| Crystal | Space group | Functional | Remark | Result |
|---|---|---|---|---|
| HfSi2CGe2 | P3m1 | PBEsol | doubtful: the cells may differ in a second way, such as a distortion that only some of them made, so their differences needn't come from the stated change | volume of the unit cell (Z = 1) 97.15 Å³ |
| ZrVC | C2/m | r2SCAN | - | volume of the unit cell 167.7 Å³; number of formula units Z 4; volume per atom 13.97 Å³ |
| Cu2ZnSnSTeSe2 | P1 | PET-OMat-S (machine-learned potential) | - | volume of the unit cell 193.6 Å³; number of formula units Z 1; volume per atom 24.20 Å³ |
| Au₄Li₂Pd | Immm | PET-MAD-S 1.6 (machine-learned potential) | - | volume of the unit cell (14 atoms) 224.5 Å³ |